At the r2SCAN+rVV10 level, Cs2Rb2ZnBi2 [R-3m] shows a mean phonon frequency (Cs) of 49 cm-1, a mean phonon frequency (Rb) of 55 cm-1, a mean phonon frequency (Zn) of 124 cm-1 and a mean phonon frequency (Bi) of 57 cm-1.
According to DFT-r2SCAN, Ti7NbN8 [Fm-3m] has a mean phonon frequency (Ti) of 238 cm-1, a mean phonon frequency (Nb) of 187 cm-1 and a mean phonon frequency (N) of 527 cm-1.
At the r2SCAN+rVV10 level, In2HfSe3 [P21/m] shows a mean phonon frequency (In) of 58 cm-1, a mean phonon frequency (Hf) of 103 cm-1 and a mean phonon frequency (Se) of 138 cm-1.
According to DFT-r2SCAN, tetragonal double perovskite Sr2GaSbO6 has a mean phonon frequency (Sr) of 137 cm-1, a mean phonon frequency (Ga) of 229 cm-1, a mean phonon frequency (Sb) of 256 cm-1 and a mean phonon frequency (O) of 407 cm-1.
According to r2SCAN+rVV10, NH3BH3 [Cmc21] has a mean phonon frequency (N) of 629 cm-1, a mean phonon frequency (H) of 1550 cm-1 and a mean phonon frequency (B) of 625 cm-1.
At the DFT-r2SCAN level, BiRhSe [P213] shows a mean phonon frequency (Bi) of 109 cm-1, a mean phonon frequency (Rh) of 171 cm-1 and a mean phonon frequency (Se) of 172 cm-1.
At the r2SCAN+U level, ZnMnAsO6 [P-31c] shows a mean phonon frequency of 390 cm-1, a Debye temperature of the mean phonon frequency of 747 K, a widest phonon gap of 50 cm-1, a zero point energy of 72.5 meV/atom and an isochoric specific heat at 298 K of 0.565 J/(g K).
According to r2SCAN+rVV10, beta-GaS [P63/mmc] has a mean phonon frequency (Ga) of 177 cm-1 and a mean phonon frequency (S) of 270 cm-1.
At the r2SCAN+U level, Sr4CoMn2O9 [P1] shows a mean phonon frequency (Sr) of 142 cm-1, a mean phonon frequency (Co) of 169 cm-1, a mean phonon frequency (Mn) of 349 cm-1 and a mean phonon frequency (O) of 402 cm-1.
At the DFT-r2SCAN level, Li3NbO4 [P2/c] shows a mean phonon frequency (Li) of 343 cm-1, a mean phonon frequency (Nb) of 253 cm-1 and a mean phonon frequency (O) of 434 cm-1.
According to DFT-r2SCAN, Mg2Sc3CrS8 [R-3m] has a mean phonon frequency (Mg) of 252 cm-1, a mean phonon frequency (Sc) of 212 cm-1, a mean phonon frequency (Cr) of 210 cm-1 and a mean phonon frequency (S) of 245 cm-1.
According to DFT-r2SCAN, CsBrF6 [R-3] has a mean phonon frequency (Cs) of 55 cm-1, a mean phonon frequency (Br) of 284 cm-1 and a mean phonon frequency (F) of 234 cm-1.